Calculated properties

Formula, Space group, Theory, Distance to the convex hull [meV atom⁻¹], Cohesion energy [eV/atom], Density of states at the Fermi level [per eV per atom], Unrenormalized Sommerfeld coefficient γ0 [mJ/(mol K²)], ρ [g/cm³], ΔHf (incl. SOC) [eV/atom]
Hf15In4Al, No. 123, r²SCAN, 5, 5.63, 0.72, 34.0, 12.38, -0.193